{"formula": "Mg5Se4Te", "sg": "I-4m2", "xc": "revPBE+D3(BJ)", "conventional cell volume (20 atoms) [Å³]": 542.7}
{"formula": "Li2Ga2SeTe3", "sg": "C2", "xc": "LDA", "volume of the conventional unit cell (16 atoms) [Å³]": 426.2, "volume per atom [Å³]": 26.64}
{"formula": "GaBP2", "sg": "R3m", "xc": "LDA", "unit cell volume (hexagonal axes, 12 atoms) [Å³]": 184.3, "volume per atom [Å³]": 15.36}
{"formula": "Rh", "sg": "R-3m", "xc": "HSE06", "unit cell volume (hexagonal axes) [Å³]": 121.8, "number of atoms in the cell": 9}
{"formula": "Na2BaCuV2O8", "sg": "C2/c", "xc": "r²SCAN+U", "conventional cell volume [Å³]": 747.6, "number of atoms in the cell": 56}
{"formula": "Al2PSb", "sg": "P3m1", "xc": "vdW-DF-C09", "unit cell volume [Å³]": 100.1, "number of formula units Z": 1}
{"formula": "Au2Pt", "sg": "Immm", "xc": "PBEsol", "cell volume V (6 atoms) [Å³]": 97.71, "volume per atom [Å³]": 16.29}
{"formula": "ZnSnO3 (zinc tin oxide)", "sg": "R3c", "xc": "rigid-ion Morse (force field)", "cell volume (hexagonal axes, Z = 6) [Å³]": 330.9}